Calculations on La2Ni4GaP3 (P-4m2) with r2SCAN meta-GGA yield an elastic constant (C11) of 223 GPa, an elastic constant (C12) of 75.0 GPa, an elastic constant (C13) of 105 GPa, an elastic constant (C33) of 203 GPa, an elastic constant (C44) of 95.6 GPa and an elastic constant (C66) of 57.6 GPa.

With r2SCAN meta-GGA, we obtain for Fe4ZnZr5 (P4/mmm, tetragonal) an elastic constant (C11) of 217 GPa, an elastic constant (C12) of 74.5 GPa, an elastic constant (C13) of 75.6 GPa, an elastic constant (C33) of 199 GPa, an elastic constant (C44) of 33.8 GPa and an elastic constant (C66) of 43.0 GPa.

With r2SCAN+rVV10 and r2SCAN, we obtain for AgGeInTe4 (I-4, tetragonal) an elastic constant (C11) of 47.2 GPa, an elastic constant (C12) of 26.5 GPa, an elastic constant (C13) of 25.3 GPa, an elastic constant (C33) of 45.0 GPa, an elastic constant (C44) of 22.0 GPa and an elastic constant (C66) of 26.7 GPa.

Calculations on Ca2CuO6W (P2_1/c, monoclinic) with r2SCAN meta-GGA (remark: elastically unstable) yield an elastic constant (C11) of 218 GPa, an elastic constant (C12) of 100 GPa, an elastic constant (C13) of 96.7 GPa, an elastic constant (C22) of 213 GPa, an elastic constant (C23) of 109 GPa and an elastic constant (C33) of 317 GPa.

With r2SCAN meta-GGA, we obtain for As2Mg2MnRh (Ibam, orthorhombic) an elastic constant (C11) of 151 GPa, an elastic constant (C12) of 72.6 GPa, an elastic constant (C13) of 48.8 GPa, an elastic constant (C22) of 163 GPa, an elastic constant (C23) of 55.7 GPa and an elastic constant (C33) of 144 GPa.

With r2SCAN meta-GGA, we obtain for Sr4Ca (C2/m) an elastic constant (C11) of 23.5 GPa, an elastic constant (C12) of 5.8 GPa, an elastic constant (C13) of 8.0 GPa, an elastic constant (C22) of 21.7 GPa, an elastic constant (C23) of 10.4 GPa and an elastic constant (C33) of 18.7 GPa.

Calculations on S4SnZr (Pmn2_1, orthorhombic) with r2SCAN+rVV10 yield an elastic constant (C11) of 141 GPa, an elastic constant (C12) of 31.2 GPa, an elastic constant (C13) of 10.5 GPa, an elastic constant (C22) of 111 GPa, an elastic constant (C23) of 12.0 GPa and an elastic constant (C33) of 30.8 GPa.

With r2SCAN meta-GGA, we obtain for LaPtYZn (Amm2, orthorhombic) an elastic constant (C11) of 103 GPa, an elastic constant (C12) of 60.6 GPa, an elastic constant (C13) of 63.2 GPa, an elastic constant (C22) of 80.8 GPa, an elastic constant (C23) of 63.3 GPa and an elastic constant (C33) of 96.3 GPa.

With r2SCAN+rVV10, we obtain for C10H10CdCl2N2 (P2_1/c, monoclinic) an elastic constant (C44) of 10.5 GPa, an elastic constant (C55) of 2.0 GPa, an elastic constant (C66) of 4.5 GPa, an elastic constant (C15) of 1.0 GPa, an elastic constant (C25) of 2.6 GPa and an elastic constant (C35) of 3.8 GPa.

With r2SCAN meta-GGA, we obtain for Co2CrTe6 (R3) an elastic constant (C11) of 87.3 GPa, an elastic constant (C12) of 28.3 GPa, an elastic constant (C13) of 46.4 GPa, an elastic constant (C33) of 96.6 GPa and an elastic constant (C44) of 24.4 GPa.

With r2SCAN meta-GGA, we obtain for Au2IrSc8 (C2/m, monoclinic) an elastic constant (C44) of 55.2 GPa, an elastic constant (C55) of 28.0 GPa, an elastic constant (C66) of 52.0 GPa, an elastic constant (C15) of -7.4 GPa, an elastic constant (C25) of 0.4 GPa and an elastic constant (C35) of -1.4 GPa.

With r2SCAN meta-GGA, we obtain for Sr2Ni5Ge4 (C2/m) an elastic constant (C11) of 151 GPa, an elastic constant (C12) of 3.8 GPa, an elastic constant (C13) of 40.1 GPa, an elastic constant (C22) of 144 GPa, an elastic constant (C23) of 60.1 GPa and an elastic constant (C33) of 116 GPa.